First-principles data

| Compound | Space group | Theory | Result |
|---|---|---|---|
| Mo₃Al | Immm | PBEsol+DMFT | largest lasting moment of a d shell in the paramagnet 0.172 μB; largest instantaneous moment of a d shell 1.753 μB; mass enhancement of the quasiparticles 1.137 |
| C₉H₂₁P | P1̄ | r2SCAN+rVV10 | hole mass (along a) 1.0 m_e |